r²SCAN+rVV10 predicts that SrMg5Sb4 [P-3m1] has a Cv (T = 50 K) of 89 J/(mol K), a Cv (T = 100 K) of 169 J/(mol K), a Cv (T = 200 K) of 222 J/(mol K), a Cv (T = 298 K) of 236 J/(mol K), a Cv (T = 600 K) of 246 J/(mol K) and a Cv (T = 1000 K) of 248 J/(mol K). r²SCAN gives monoclinic CuNbO₃ [P2₁/c, #14] a Cv (T = 50 K) of 21.0 J/(mol K), a Cv (T = 100 K) of 47.5 J/(mol K), a Cv (T = 200 K) of 82.5 J/(mol K), a Cv (T = 298 K) of 100.0 J/(mol K), a Cv (T = 600 K) of 117.0 J/(mol K) and a Cv (T = 1000 K) of 122.0 J/(mol K). r²SCAN predicts that PtCrSnO6 [P42nm] has a Cv (T = 50 K) of 16.2 J/(mol K), a Cv (T = 100 K) of 55.8 J/(mol K), a Cv (T = 200 K) of 122.4 J/(mol K), a Cv (T = 298 K) of 162.0 J/(mol K), a Cv (T = 600 K) of 204.3 J/(mol K) and a Cv (T = 1000 K) of 216.9 J/(mol K). r²SCAN gives hexagonal La₃NiPd₂Sn₃ [P-62m, #189] a Cv (T = 50 K) of 110.7 J/(mol K), a Cv (T = 100 K) of 182.7 J/(mol K), a Cv (T = 200 K) of 212.4 J/(mol K), a Cv (T = 298 K) of 218.7 J/(mol K), a Cv (T = 600 K) of 223.2 J/(mol K) and a Cv (T = 1000 K) of 224.1 J/(mol K). r²SCAN gives DyCo2Ge2 [I4/mmm] a Cv (T = 50 K) of 32.0 J/(mol K), a Cv (T = 100 K) of 73.5 J/(mol K), a Cv (T = 200 K) of 106.5 J/(mol K), a Cv (T = 298 K) of 116.0 J/(mol K), a Cv (T = 600 K) of 122.5 J/(mol K) and a Cv (T = 1000 K) of 124.0 J/(mol K). r²SCAN predicts that CdSO4 [Cmcm] has a Cv (T = 50 K) of 25.8 J/(mol K), a Cv (T = 100 K) of 52.2 J/(mol K), a Cv (T = 200 K) of 81.0 J/(mol K), a Cv (T = 298 K) of 100.2 J/(mol K), a Cv (T = 600 K) of 129.0 J/(mol K) and a Cv (T = 1000 K) of 141.0 J/(mol K). Experimentally, CdSO4 (orthorhombic, Pmn21) has a heat capacity of 99.6 J/(mol K). r²SCAN+rVV10 predicts that monoclinic bismuth diselenide (BiSe2) [C2/m, #12] has a Cv (T = 50 K) of 38.1 J/(mol K), a Cv (T = 100 K) of 59.4 J/(mol K), a Cv (T = 200 K) of 70.2 J/(mol K), a Cv (T = 298 K) of 72.6 J/(mol K), a Cv (T = 600 K) of 74.4 J/(mol K) and a Cv (T = 1000 K) of 74.7 J/(mol K). r²SCAN+U predicts that orthorhombic Na₂MnCl₄ [Pbam, #55] has a Cv (T = 50 K) of 56.7 J/(mol K), a Cv (T = 100 K) of 119.7 J/(mol K), a Cv (T = 200 K) of 157.5 J/(mol K), a Cv (T = 298 K) of 166.6 J/(mol K), a Cv (T = 600 K) of 172.2 J/(mol K) and a Cv (T = 1000 K) of 173.6 J/(mol K). r²SCAN predicts that rhombohedral MnPd₃O₈ [R-3m, #166] has a Cv (T = 50 K) of 20 J/(mol K), a Cv (T = 100 K) of 59 J/(mol K), a Cv (T = 200 K) of 149 J/(mol K), a Cv (T = 298 K) of 210 J/(mol K), a Cv (T = 600 K) of 272 J/(mol K) and a Cv (T = 1000 K) of 289 J/(mol K). r²SCAN+rVV10 predicts that Ge2SiAs3 [C2/m] has a Cv (T = 50 K) of 38.4 J/(mol K), a Cv (T = 100 K) of 81.6 J/(mol K), a Cv (T = 200 K) of 122.4 J/(mol K), a Cv (T = 298 K) of 135.6 J/(mol K), a Cv (T = 600 K) of 145.8 J/(mol K) and a Cv (T = 1000 K) of 148.2 J/(mol K). r²SCAN+rVV10 gives RbKNa2S2 [P4mm] a Cv (T = 50 K) of 52.2 J/(mol K), a Cv (T = 100 K) of 103.2 J/(mol K), a Cv (T = 200 K) of 134.4 J/(mol K), a Cv (T = 298 K) of 142.8 J/(mol K), a Cv (T = 600 K) of 147.6 J/(mol K) and a Cv (T = 1000 K) of 148.8 J/(mol K). r²SCAN gives tetragonal Ba₂TmCu₃O₆ [P4/mmm, #123] a Cv (T = 50 K) of 65 J/(mol K), a Cv (T = 100 K) of 140 J/(mol K), a Cv (T = 200 K) of 220 J/(mol K), a Cv (T = 298 K) of 254 J/(mol K), a Cv (T = 600 K) of 286 J/(mol K) and a Cv (T = 1000 K) of 294 J/(mol K). r²SCAN+U+rVV10 gives CdCl2-type cobaltous chloride (CoCl2) a Cv (T = 50 K) of 17.1 J/(mol K), a Cv (T = 100 K) of 43.2 J/(mol K), a Cv (T = 200 K) of 63.9 J/(mol K), a Cv (T = 298 K) of 69.6 J/(mol K), a Cv (T = 600 K) of 73.5 J/(mol K) and a Cv (T = 1000 K) of 74.4 J/(mol K). Experiment gives it a heat capacity of 78.6 J/(mol K) (298 K). r²SCAN+U gives MnO(SO4) [Pnma] a Cv (T = 50 K) of 12.6 J/(mol K), a Cv (T = 100 K) of 39.9 J/(mol K), a Cv (T = 200 K) of 84.0 J/(mol K), a Cv (T = 298 K) of 111.3 J/(mol K), a Cv (T = 600 K) of 149.8 J/(mol K) and a Cv (T = 1000 K) of 164.5 J/(mol K). r²SCAN+rVV10 gives orthorhombic AuAlSe₂ [Ibam, #72] a Cv (T = 50 K) of 38.4 J/(mol K), a Cv (T = 100 K) of 62.4 J/(mol K), a Cv (T = 200 K) of 84.8 J/(mol K), a Cv (T = 298 K) of 92.0 J/(mol K), a Cv (T = 600 K) of 97.6 J/(mol K) and a Cv (T = 1000 K) of 99.2 J/(mol K). r²SCAN gives BaPr2ZnO5 [I4/mcm] a Cv (T = 50 K) of 44.1 J/(mol K), a Cv (T = 100 K) of 105.3 J/(mol K), a Cv (T = 200 K) of 167.4 J/(mol K), a Cv (T = 298 K) of 192.6 J/(mol K), a Cv (T = 600 K) of 215.1 J/(mol K) and a Cv (T = 1000 K) of 221.4 J/(mol K). r²SCAN+rVV10 gives orthorhombic C₁₃H₁₄Cl₂CoN₂ [Imm2, #44] a Cv (T = 50 K) of 74 J/(mol K), a Cv (T = 100 K) of 128 J/(mol K), a Cv (T = 200 K) of 218 J/(mol K), a Cv (T = 298 K) of 298 J/(mol K), a Cv (T = 600 K) of 493 J/(mol K) and a Cv (T = 1000 K) of 618 J/(mol K). r²SCAN predicts that tetragonal Mn₂GaGe [I4mm, #107] has a Cv (T = 50 K) of 26.8 J/(mol K), a Cv (T = 100 K) of 63.6 J/(mol K), a Cv (T = 200 K) of 88.0 J/(mol K), a Cv (T = 298 K) of 94.0 J/(mol K), a Cv (T = 600 K) of 98.4 J/(mol K) and a Cv (T = 1000 K) of 99.2 J/(mol K). r²SCAN+U predicts that tetragonal CrTiMoO₆ [P4₂nm, #102] has a Cv (T = 50 K) of 13.5 J/(mol K), a Cv (T = 100 K) of 51.3 J/(mol K), a Cv (T = 200 K) of 124.2 J/(mol K), a Cv (T = 298 K) of 164.7 J/(mol K), a Cv (T = 600 K) of 206.1 J/(mol K) and a Cv (T = 1000 K) of 217.8 J/(mol K). r²SCAN+rVV10 gives orthorhombic Rb₃ZnBr₅ [Pnma, #62] a Cv (T = 50 K) of 144.0 J/(mol K), a Cv (T = 100 K) of 191.7 J/(mol K), a Cv (T = 200 K) of 214.2 J/(mol K), a Cv (T = 298 K) of 219.6 J/(mol K), a Cv (T = 600 K) of 223.2 J/(mol K) and a Cv (T = 1000 K) of 224.1 J/(mol K). r²SCAN predicts that monoclinic SrZrGeO₅ [C2/c, #15] has a Cv (T = 50 K) of 28.0 J/(mol K), a Cv (T = 100 K) of 69.6 J/(mol K), a Cv (T = 200 K) of 124.0 J/(mol K), a Cv (T = 298 K) of 152.8 J/(mol K), a Cv (T = 600 K) of 184.8 J/(mol K) and a Cv (T = 1000 K) of 193.6 J/(mol K). r²SCAN gives tetragonal Sc₂P₃N₇ [P-42₁m, #113] a Cv (T = 50 K) of 12 J/(mol K), a Cv (T = 100 K) of 50 J/(mol K), a Cv (T = 200 K) of 125 J/(mol K), a Cv (T = 298 K) of 176 J/(mol K), a Cv (T = 600 K) of 251 J/(mol K) and a Cv (T = 1000 K) of 280 J/(mol K). r²SCAN predicts that rhombohedral CsTe₂O₆ [R-3m, #166] has a Cv (T = 50 K) of 41.4 J/(mol K), a Cv (T = 100 K) of 84.6 J/(mol K), a Cv (T = 200 K) of 144.9 J/(mol K), a Cv (T = 298 K) of 177.3 J/(mol K), a Cv (T = 600 K) of 209.7 J/(mol K) and a Cv (T = 1000 K) of 218.7 J/(mol K). r²SCAN+U predicts that monoclinic Ga₂CrMoO₆ [C2/c, #15] has a Cv (T = 50 K) of 19 J/(mol K), a Cv (T = 100 K) of 64 J/(mol K), a Cv (T = 200 K) of 138 J/(mol K), a Cv (T = 298 K) of 182 J/(mol K), a Cv (T = 600 K) of 228 J/(mol K) and a Cv (T = 1000 K) of 241 J/(mol K).